Formula & Method & Interface binding energy [meV/Å^2] & Interface spacing [Å] & Interface dipole [eV] \\
\hline
SnSe2/HfNBr bilayer & r2SCAN+rVV10 & 13.0 & 3.57 & 0.0542 \\